{"formula": "MnCrW", "sg": "No. 74", "xc": "r2SCAN", "remark": "With all its spins parallel, the crystal lies 4.6 meV per spin above this order in r2SCAN, which is far less than in the model. So its spins don't follow the model, and none of these values can be relied on", "average local spin moment of chromium inside atom-centered spheres [Bohr magnetons]": 0.58, "average local spin moment of manganese inside atom-centered spheres [Bohr magnetons]": 2.04}